Formula, Space group, Functional, Result
Eu2GeS4, P21, DFT-r2SCAN, mean Bader charge (Eu) 1.53 e; mean Bader charge (Ge) 1.38 e; mean Bader charge (S) -1.11 e
CsTlZnI4, P2_1/m, r2SCAN+rVV10, mean Bader charge (Cs) 0.84 e; mean Bader charge (Tl) 0.64 e; mean Bader charge (Zn) 0.79 e; mean Bader charge (I) -0.57 e